InAl4P3As2 in R3m
functional: GGA-PBEsol
lowest optical phonon at the zone centre (negative if imaginary): 47.18 cm⁻¹
mean electronic relative permittivity: 9.280
long-wavelength refractive index (mean over directions): 3.046
birefringence (extraordinary less ordinary index): 0.018

FrRb2Ag3P2 in R-3m
functional: HSE06 hybrid DFT
lowest optical phonon at the zone centre (negative if imaginary): 38.11 cm⁻¹

NaLiIn2Te4 in I-4
functional: HSE06 hybrid DFT
lowest optical phonon at the zone centre (negative if imaginary): 39.18 cm⁻¹

Li5HF4 in R-3m
functional: r2SCAN meta-GGA
lowest optical phonon at the zone centre (negative if imaginary): 114.0 cm⁻¹
mean electronic relative permittivity: 2.236
long-wavelength refractive index (mean over directions): 1.495
birefringence (extraordinary less ordinary index): -0.040

Cu2Al in Cmmm
functional: HSE06 hybrid DFT
remark: doubtful: it relaxed to a cell whose proportions differ from the given one's by over 8%
lowest optical phonon at the zone centre (negative if imaginary): 74.71 cm⁻¹

YSc3Ag4 in P4/mmm
functional: SevenNet-0 (machine-learned potential)
lowest optical phonon at the zone centre (negative if imaginary): 15.29 cm⁻¹

MgCuAs in P63/mmc
functional: GGA-PBEsol
lowest optical phonon at the zone centre (negative if imaginary): -87.10 cm⁻¹

Sb3Se2 in R-3m, on the lattice of Sb3Te2
functional: GGA-PBEsol
lowest optical phonon at the zone centre (negative if imaginary): 13.02 cm⁻¹

NbRhCo4 in F-43m
functional: GGA-PBEsol
lowest optical phonon at the zone centre (negative if imaginary): 102.2 cm⁻¹

ZrTa5Ru6 in P2/m
functional: PET-MAD-S 1.6 (machine-learned potential)
lowest optical phonon at the zone centre (negative if imaginary): 65.52 cm⁻¹

Co4ZrTaSi4 in Cmmm, -1.6% biaxial strain in the (001) plane
functional: GGA-PBEsol
lowest optical phonon at the zone centre (negative if imaginary): 101.0 cm⁻¹

lanthanum indate in P63/mmc
functional: GGA-PBEsol
lowest optical phonon at the zone centre (negative if imaginary): 69.62 cm⁻¹

Zr2VAl3 in R-3m, -1.2% uniaxial strain along [0001]
functional: GGA-PBEsol
lowest optical phonon at the zone centre (negative if imaginary): 132.3 cm⁻¹

KTlBa2Br6 in R3
functional: PET-OMAD-S (machine-learned potential)
lowest optical phonon at the zone centre (negative if imaginary): 28.81 cm⁻¹

MgFeF6 in R-3, +1.6% biaxial strain in the (0001) plane
functional: GGA-PBEsol
lowest optical phonon at the zone centre (negative if imaginary): -163.6 cm⁻¹

SmIr2Ge2 in I4/mmm
functional: MACE-MPA-0 (machine-learned potential)
lowest optical phonon at the zone centre (negative if imaginary): 74.94 cm⁻¹

Sc6As2PSe3 in C2/m, +2.4% uniaxial strain along [100]
functional: GGA-PBEsol
lowest optical phonon at the zone centre (negative if imaginary): 91.20 cm⁻¹

Au3Cu in I4/mmm, +2.4% biaxial strain in the (100) plane
functional: EAM (force field)
lowest optical phonon at the zone centre (negative if imaginary): 75.19 cm⁻¹

Co2FeSi in Fm-3m, -2.4% uniaxial strain along [001]
functional: HSE06 hybrid DFT
lowest optical phonon at the zone centre (negative if imaginary): 255.3 cm⁻¹

Sc2GeSe in R-3m
functional: GGA-PBEsol
lowest optical phonon at the zone centre (negative if imaginary): 154.8 cm⁻¹

SnGe3S2Se2 in R3m, at 3 GPa
functional: PET-OMAD-S (machine-learned potential)
lowest optical phonon at the zone centre (negative if imaginary): 46.46 cm⁻¹

Ba4Zr3PbO12 in Im-3m, -0.8% uniaxial strain along [111]
functional: SevenNet-l3i5 (machine-learned potential)
lowest optical phonon at the zone centre (negative if imaginary): 17.30 cm⁻¹

MoNi3 in P63/mmc
functional: EAM (force field)
lowest optical phonon at the zone centre (negative if imaginary): -91.01 cm⁻¹

V10InGa in C2/m
functional: GGA-PBEsol
lowest optical phonon at the zone centre (negative if imaginary): 77.16 cm⁻¹

Al3BN2P2 in P-4m2, +1.6% biaxial strain in the (001) plane
functional: HSE06 hybrid DFT
lowest optical phonon at the zone centre (negative if imaginary): 187.0 cm⁻¹

HgSe in Pnma, -2.25% biaxial strain in the (100) plane
functional: rVV10
lowest optical phonon at the zone centre (negative if imaginary): 18.28 cm⁻¹

AgBS2 in C2/c, -3% biaxial strain in the (001) plane
functional: PET-OMat-S+D3(BJ) (machine-learned potential)
lowest optical phonon at the zone centre (negative if imaginary): 47.05 cm⁻¹

Li4AgCl5 in R-3m
functional: GGA-PBEsol
lowest optical phonon at the zone centre (negative if imaginary): 46.98 cm⁻¹
mean electronic relative permittivity: 3.428
long-wavelength refractive index (mean over directions): 1.851
birefringence (extraordinary less ordinary index): -0.006

MgScGe2 in P4/mmm
functional: MACE-MPA-0 (machine-learned potential)
lowest optical phonon at the zone centre (negative if imaginary): 96.93 cm⁻¹

K2MgZnSTe2 in Cm, on the lattice of K2ZnCdSTe2
functional: r2SCAN meta-GGA
lowest optical phonon at the zone centre (negative if imaginary): 63.02 cm⁻¹
mean electronic relative permittivity: 4.554
long-wavelength refractive index (mean over directions): 2.134

LaZrBiO6 in P312, on the lattice of LaZrSbO6
functional: r2SCAN meta-GGA
lowest optical phonon at the zone centre (negative if imaginary): 68.34 cm⁻¹
mean electronic relative permittivity: 4.375
long-wavelength refractive index (mean over directions): 2.092
birefringence (extraordinary less ordinary index): -0.195

CdZn2SeTe2 in P3m1
functional: r2SCAN meta-GGA
lowest optical phonon at the zone centre (negative if imaginary): 30.73 cm⁻¹
mean lattice thermal conductivity at 300 K: 3.898 W/(m K)
lattice thermal conductivity across the c axis at 300 K: 4.034 W/(m K)
mean lattice thermal conductivity at 300 K with a single isotope of each element: 3.969 W/(m K)